First-principles data

Compound, Symmetry, Case, Functional, Remark, Result
MgPb₃S₄, "Cmmm, No. 65", -, GW (G0W0@r2SCAN), -, calculated band gap 0.94 eV
SbAs, C2/m, -, r2SCAN+rVV10, -, mean Bader charge (Sb) 0.28 e; mean Bader charge (As) -0.28 e
dirubidium uranium hexafluoride, "Cmcm, No. 63", -, r2SCAN+U and HSE06, -, strongest infrared line 362 cm-1; strongest infrared line's intensity 530 km/mol; total infrared intensity 2027 km/mol; highest polar longitudinal frequency 501 cm-1
wolframite-type scandium orthotantalate, "P2/c, No. 13", "fluorine replacing oxygen, site 4g at 0.24 0.12 0.59", HSE06 hybrid DFT, -, transition level above valence band (+1/0) 4.96 eV; transition level below conduction band (+1/0) 0.86 eV; transition level above valence band (0/-1) 5.00 eV; transition level below conduction band (0/-1) 0.82 eV
ordered La₃In₀.₈Al₀.₂, "P4/mmm, No. 123", -, r2SCAN meta-GGA, -, elastic constant (C11) 59.7 GPa; elastic constant (C12) 24.8 GPa; elastic constant (C13) 25.3 GPa; elastic constant (C33) 60.4 GPa; elastic constant (C44) 25.4 GPa; elastic constant (C66) 25.3 GPa
MnAl5, I4/mcm, -, r2SCAN + spin-orbit coupling, -, magnetic anisotropy constant -0.042 MJ/m³; magnetic anisotropy energy -0.026 meV per magnetic atom
ordered Rb₀.₅Li₀.₅F (010), "C2/c, No. 15", "terminated by 2 Rb, with F beneath", r2SCAN meta-GGA, -, outer atoms move out from slab middle (Rb) -0.11 Å
TiPd9Sb2, P4/mmm, -, r2SCAN meta-GGA, -, quadrupole coupling size (Sb) 27.0 MHz; highest NQR line (Sb) 8.10 MHz
6H-rubidium nickel trifluoride, -, -, r2SCAN+U, -, other spins edge below the valence band top 0.14 eV; other spins edge above the conduction band bottom 0.06 eV
CsF₁₀Pu₃, "Cm, No. 8", -, r2SCAN meta-GGA, -, nearest neighbours (Pu–F) 2.29 Å; nearest neighbours (Cs–F) 2.94 Å
BiIn₃Sn₂, "P2₁/m, No. 11", -, HSE06 hybrid DFT, -, calculated band gap with spin-orbit coupling 0.00 eV
Pt₃Pu₅, "P6₃/mcm, No. 193", -, r2SCAN meta-GGA, -, net magnetic moment 0.00 μB/atom
monoclinic hafnium(IV) oxide, -, sulfur-lithium pair (S_O–Liᵢ), PBE0, S_O–Li_i(+7) may not be converged; the host may rearrange around S_O–Li_i(+7); the host may rearrange around S_O(+6); S_O(+6) may not be converged; a level of S_O–Li_i may be missing, binding energy (positive if they attract) (S_O(+6) + Li_i(+1) → S_O–Li_i(+7)) -1.19 eV
pyrite-type zinc diselenide (110), -, "terminated by ZnSe₂ (out of Zn₂Se₂), with Se beneath, from the bulk band edges", r2SCAN meta-GGA, -, surface electron affinity 3.98 eV
AsC₂Hf₄Te, "P6̄m2, No. 187", -, optB88-vdW, -, calculated band gap 0.00 eV
K2TeCl4, I4/mmm, -, r2SCAN+rVV10, -, electron density of states mass 2.8 m_e; effective density of conduction states at 300 K 1.2e+20 per cm³; distance to the next conduction band 0.51 eV; hole mass 3.0 m_e; hole density of states mass 2.8 m_e; effective density of valence states at 300 K 1.2e+20 per cm³